Calculated properties

- RuVO4 (space group P-421m): r²SCANh magnetic moment 0.00 μB per formula unit